TiZrC2 (R-3m)
functional: LAK
density of states N(E) averaged over approximately EF ± 0.2 eV: 0.127 states/eV per atom